Compound; Functional; Remark; Result
Ca contact on InAlP2(110); r²SCAN with HSE06 band edges; "this method failed a lab check: a barrier's change between two contacts on one III–V crystal; this method failed a lab check: a barrier's change between two nitrides or other such compounds on Si or Ge"; "E_c − E_F at the interface 0.37 eV; E_F − E_v at the interface 1.86 eV"
LaSn3(111) (Pm-3m) on top of InSe(0001) (R3m); r²SCAN+rVV10 with HSE06 band edges; this method failed a lab check: a barrier's change between two metals on one substrate; "E_c − E_F at the interface -0.344 eV; E_F − E_v at the interface 1.47 eV"
Gd contact on 3C-SiC(110); r²SCAN with HSE06 band edges; "this method failed its lab check; 4f levels left out"; "E_c − E_F at the interface 0.60 eV; E_F − E_v at the interface 1.62 eV"
Hf5Ge3 on Si(111); r²SCAN with HSE06 band edges; -; "E_c − E_F at the interface 0.42 eV; E_F − E_v at the interface 0.70 eV"
TiCr2 contact on ZnSe(001); r²SCAN with HSE06 band edges; this method failed its lab check; "E_c − E_F at the interface 0.99 eV; E_F − E_v at the interface 1.30 eV"
Mg3La contact on Ga2AsP(001); r²SCAN with HSE06 band edges; this method failed its lab check; "E_c − E_F at the interface 0.82 eV; E_F − E_v at the interface 0.99 eV"
PdCoO2(01-15) (R-3m) on top of CaTe(100) (Fm-3m); r²SCAN+rVV10 with HSE06 band edges; this method failed a lab check: a barrier's change between two metals on one substrate; "E_c − E_F at the interface 1.61 eV; E_F − E_v at the interface 0.41 eV"
Pt3Sn contact on GaP(001); r²SCAN with HSE06 band edges; this method failed its lab check; "E_c − E_F at the interface 1.31 eV; E_F − E_v at the interface 0.92 eV"
ScAl3 contact on SiGe(110); r²SCAN with HSE06 band edges; this method failed its lab check; "E_c − E_F at the interface 0.43 eV; E_F − E_v at the interface 0.60 eV"
NiSi2(110) (Fm-3m) on top of CdGeAs2(100) (I-42d); r²SCAN+rVV10 with HSE06 band edges; this method failed a lab check: a barrier's change between two metals on one substrate; "E_c − E_F at the interface 0.285 eV; E_F − E_v at the interface 0.169 eV"
Ru(0001)–trigonal boria-structured B2O3(01−11) interface; r²SCAN+rVV10 with HSE06 band edges; -; E_c − E_F at the interface 3.47 eV
Fm-3m Al(100) on Pnnm OsP2(101); r²SCAN+rVV10 with HSE06 band edges; this method failed a lab check: a barrier's change between two metals on one substrate; "E_c − E_F at the interface 0.449 eV; E_F − E_v at the interface 0.928 eV"